First-principles data

KNiGa₂(PO₄)₃·2H₂O (C2/c), (110) surface plane, top layer O, then H, half a plane of O and P / r2SCAN+U / offset of occupied surface levels above the VB edge: 1.04 eV / energy of the lowest unoccupied surface state below the CBM: 1.14 eV / direction-averaged surface stress (tensile positive): 1.2 N/m
Al2HfO5 (Cmcm), (100) surface, ending in Al2HfO5 over Al2HfO5 / r2SCAN / offset of occupied surface levels above the VB edge: 0.33 eV / energy of the lowest unoccupied surface state below the CBM: 1.49 eV / direction-averaged surface stress (tensile positive): 3.1 N/m
beta-cristobalite silica (Fd3̄m), (110) surface plane, top layer half a plane of O, then SiO / r2SCAN / offset of occupied surface levels above the VB edge: 2.80 eV / energy of the lowest unoccupied surface state below the CBM: 0.61 eV / direction-averaged surface stress (tensile positive): 0.9 N/m
gadolinium titanate (C2/m), (111) surface plane, top layer O, then GdO / r2SCAN / offset of occupied surface levels above the VB edge: 0.17 eV / direction-averaged surface stress (tensile positive): 0.1 N/m